Compound  Space group  Method  Result
TaPdAu$_{4}$  C2/m, monoclinic  DFT-r2SCAN  unit cell volume 202.1 Å³; number of atoms in the cell 12
tetradymite-type Bi$_{2}$Se$_{2}$Te  -  GFN1-xTB (tight binding)  unit cell volume (hexagonal axes, Z = 3) 410.1 Å³
Ru$_{3}$Rh  Pm$\bar{3}$m, cubic  DFT-PBE  unit cell volume 56.01 Å³; number of atoms in the cell 4
Ga$_{5}$P$_{4}$As  I$\bar{4}$m2, tetragonal  DFT-PBE  unit cell volume 427.8 Å³; number of formula units Z 2
Zr$_{15}$WN$_{16}$  P$\bar{6}$m2, hexagonal  DFT-r2SCAN  unit cell volume 381.4 Å³; number of atoms in the cell 32
MgZn2SSe2  P3m1  WC  unit cell volume 109.0 Å³; number of atoms in the cell 6
scheelite-type PbWO4  I41/a  r2SCAN+rVV10  unit cell volume (24 atoms) 354.7 Å³
ScAgGe  P$\bar{6}$2m, hexagonal  DFT-PBEsol  unit cell volume 160.7 Å³; number of atoms in the cell 9; volume per atom 17.85 Å³
SnSiP$_{2}$  Cm, monoclinic  r2SCAN+D3(BJ)  unit cell volume 562.1 Å³; number of formula units Z 6
FeMo$_{2}$O$_{7}$  P6$_{3}$/m, hexagonal  r2SCAN+U  unit cell volume (20 atoms) 382.8 Å³
RbCaF$_{3}$  P4/mbm, tetragonal  DFT-PBEsol  unit cell volume (Z = 2) 173.2 Å³; volume per atom 17.32 Å³
Cs$_{4}$Si$_{3}$Se$_{3}$  Fmm2, orthorhombic  DFT-r2SCAN  unit cell volume (40 atoms) 1532 Å³
TaAg$_{5}$Zn$_{4}$  P4/mmm, tetragonal  DFT-HSE06  unit cell volume 162.7 Å³; number of atoms in the cell 10
ZrCuIn  P6$_{3}$mc, hexagonal  DFT (LDA)  unit cell volume (Z = 2) 107.2 Å³
Na2CuInF7  Pnma  DFT-r2SCAN  unit cell volume 569.4 Å³; number of atoms in the cell 44
IrPd  I41/amd  DFT-HSE06  unit cell volume (Z = 4) 113.7 Å³; volume per atom 14.21 Å³